Calculated properties

When kesterite Ag2ZnSnTe4 (+0.75% biaxial strain in the (001) plane) is calculated with r2SCAN+SOC, the energy relative to the unstrained cell is 0.478 meV/atom and the mean in-plane stress, positive in tension is 0.314 GPa.
When tetragonal SnGe2Si (I-42d) is calculated with Boltzmann equation in the hybrid HSE06, the share of the lattice thermal conductivity that is tunnelling between modes at 300 K by the Boltzmann equation in HSE06 is 0.56 %, the ratio of the best direction's lattice thermal conductivity to the worst's at 300 K by the Boltzmann equation in HSE06 is 1.16, the lattice thermal conductivity in its worst direction at 300 K by the Boltzmann equation in HSE06 is 27.12 W/(m K), the mean width of the phonons, as a share of their frequency, at 300 K by the Boltzmann equation in HSE06 is 0.25 % and the mean lattice thermal conductivity in HSE06 at 300 K is 29.9 W/(m K).
When orthorhombic NiTiTe2 (Cmce) is calculated with r2SCAN+rVV10, the field gradient Vzz (Ni) is -1.40 ×10²¹ V/m², the field gradient's asymmetry (Ni) is 0.78, the quadrupole coupling size (Ni) is 5.48 MHz, the highest NQR line (Ni) is 3.00 MHz, the field gradient Vzz (Ti) is 4.00 ×10²¹ V/m² and the field gradient's asymmetry (Ti) is 0.22.
We ran r2SCAN on tetragonal Sc4FeIr3 (I4/mmm) and found that its mean Bader charge (Sc) is 1.58 e, its mean Bader charge (Fe) is -0.62 e and its mean Bader charge (Ir) is -1.90 e.
We ran r2SCAN on hexagonal Ca2RhIn3 (P6_3/mmc) and found that its elastic constant (C11) is 104 GPa, its elastic constant (C12) is 41.4 GPa, its elastic constant (C13) is 42.4 GPa, its elastic constant (C33) is 135 GPa and its elastic constant (C44) is 44.1 GPa.
We ran r2SCAN+rVV10 on monoclinic C10H4O2S2 (P2_1/c) and found that its elastic constant (C44) is 12.2 GPa, its elastic constant (C55) is 5.3 GPa, its elastic constant (C66) is 14.0 GPa, its elastic constant (C15) is 2.1 GPa, its elastic constant (C25) is -1.1 GPa and its elastic constant (C35) is 5.7 GPa.
When tetragonal PbY2Mn3Te14 (P4mm) is calculated with r2SCAN+rVV10, the magnetic moment is 0.2 μB/atom.
We ran mBEEF on CoNi2InSb (P3m1) (on the lattice of PdNi2InSb) and found that its density of states within about 0.2 eV of the Fermi level is 0.753 states/eV per atom.
When antiperovskite Ti3InN (-2.4% uniaxial strain along [001], other dimensions held) is calculated with r2SCAN, the calculated band gap is 0.0 eV.
When orthorhombic V5Re6Si (Cmmm) is calculated with r2SCAN, the density of states within about 0.4 eV of the Fermi level is 0.428 states/eV per atom.
When SiO2 (P3221) is measured, the cohesive energy is 6.41 eV per atom (α-quartz) and the density is 2.65 g/cm³ (β-quartz (low-temperature, trigonal), 298 K). We ran r2SCAN on alpha-quartz SiO2 and found that its energy above hull is 0.0 meV/atom, its cohesive energy is 6.47 eV/atom and its density is 2.63 g/cm³.
When TaMoPt2 (P4/mmm) is calculated with r2SCAN, the mean interband ε2 from 800 to 2500 nm is 39.
We ran r2SCAN on monoclinic In2Ge2O7 (remark: without LO-TO splitting) and found that its highest zone-center phonon is 1020 cm-1.
When MoTe2 (P63/mmc) is measured, the band gap is 1.0 eV (indirect, bulk). When 2H-MoTe2 (P6_3/mmc) is calculated with rev-vdW-DF2, the calculated band gap is 0.7 eV.
We ran r2SCAN+U on monoclinic BaCaFe4O7 (Cc) and found that its elastic constant (C11) is 157 GPa, its elastic constant (C12) is 84.5 GPa, its elastic constant (C13) is 76.7 GPa, its elastic constant (C22) is 149 GPa, its elastic constant (C23) is 76.5 GPa and its elastic constant (C33) is 151 GPa.
When monolayer GeSe on NiAl(110) is calculated with r2SCAN+rVV10 (remark: the sheet didn't stay whole), the unrelaxed work of separation is 1.959 J/m², the spacing is 2.435 Å, the work function of the contact is 4.900 eV and the change of vacuum level on adding the sheet is -0.104 eV.